crystal  symmetry  method  remark  result
Mo2Mg7O10  C2/m, #12  r2SCAN+U  -  cell volume 784.3 Å³; number of atoms in the cell 76; volume per atom 10.32 Å³
RuTiCN  I-4m2, #119  r²SCAN  -  conventional cell volume 156.5 Å³; number of formula units Z 4
ScKSe2  R-3m, #166  PET-OMat-S (machine-learned potential)  -  volume of the unit cell (hexagonal axes) 319.5 Å³; number of atoms in the cell 12
NiCo2Cu  P3m1, #156  PET-OMat-S (machine-learned potential)  -  volume of the unit cell (4 atoms) 44.20 Å³
Au2RhLa  I4/mmm, #139  mBEEF  -  unit cell volume (Z = 2) 154.5 Å³
ordered Sr2Au3Al0.5Ga0.5  Fmm2, #42  HSE06  -  cell volume (48 atoms) 1236 Å³
In2GaAlP4  Pmm2  PBEsol  -  cell volume 181.2 Å³; number of atoms in the cell 8
BNbC2  P63mc, #186  PET-OMat-S (machine-learned potential)  -  unit cell volume 84.97 Å³; number of atoms in the cell 8
rock-salt NbC  Fm-3m, #225  PBEsol  -  unit-cell volume (8 atoms) 87.93 Å³
NaNbOF4  C2  r2SCAN+rVV10  -  volume of the conventional unit cell 203.8 Å³; number of atoms in the cell 14; volume per atom 14.56 Å³
GaOCl  Pbca, #61  HSE06  -  volume of the conventional unit cell (24 atoms) 536.9 Å³
Hf3NbNi2  Fmm2  r²SCAN  -  unit cell volume 409.7 Å³; number of atoms in the cell 24
Pt5Ga  P-62m  optB86b-vdW  -  unit cell volume 91.67 Å³; number of formula units Z 1; volume per atom 15.28 Å³
In3Ca  Pm-3m, #221  PBEsol+D3(BJ)  -  conventional cell volume 93.72 Å³; number of atoms in the cell 4
stishovite (SiO2)  -  BKS (force field)  -  cell volume 45.75 Å³; number of formula units Z 2
VCu8  I4/mmm  SevenNet-0 (machine-learned potential)  not the ground state  volume of the unit cell 215.8 Å³; number of formula units Z 2
WTiS2Se2  P3m1, #156  r2SCAN+D3(BJ)  -  unit cell volume (12 atoms) 237.8 Å³
WSiO4  P-421m, #113  LDA  -  unit-cell volume (Z = 2) 109.1 Å³; volume per atom 9.088 Å³
FeCrP2  P21/m, #11  r²SCAN  -  volume of the unit cell (8 atoms) 98.64 Å³
Zn3CoMg2  R-3m, #166  r²SCAN  -  unit cell volume (hexagonal axes) 266.9 Å³; number of atoms in the cell 18
LiTi2  I4/mmm, #139  LDA  -  conventional cell volume 101.7 Å³; number of formula units Z 2
RbSiF5  Pc  PBE0  -  volume of the conventional unit cell 424.2 Å³; number of atoms in the cell 28
Al7LiSi2N10  Pca21, #29  r²SCAN  -  cell volume V (80 atoms) 813.6 Å³; volume per atom 10.17 Å³
Hf2SnSrO6  P4/mmm, #123  SevenNet-0 (machine-learned potential)  -  unit-cell volume (Z = 1) 142.0 Å³
Ta4BC  P4/mcc, #124  r²SCAN  -  unit cell volume 158.8 Å³; number of atoms in the cell 12
CuLiO2  Cmcm, #63  PBEsol  -  unit cell volume (16 atoms) 166.9 Å³
VPbN2F2  Pm, #6  PET-OMat-S (machine-learned potential)  -  cell volume (6 atoms) 92.25 Å³
C10H12Cl2AgN4O2  P-1, #2  rVV10  -  cell volume V 323.3 Å³; number of formula units Z 1; volume per atom 10.43 Å³
Li2O  Pn-3m, #224  PBE  -  volume of the conventional unit cell 74.07 Å³; number of atoms in the cell 6
AgMgBa  P4/nmm, #129  r2SCAN+rVV10  -  unit cell volume (6 atoms) 185.9 Å³
YLu3Li4O8  P-4m2, #115  r²SCAN  -  unit cell volume 192.5 Å³; number of formula units Z 1
rhombohedral NbKO3  -  optPBE-vdW  -  conventional cell volume (hexagonal axes, 15 atoms) 200.6 Å³